DFT results

compound	symmetry	theory	net magnetic moment [μB per formula unit]
Y2Fe15Ga2	R-3m	r2SCAN meta-GGA	37.42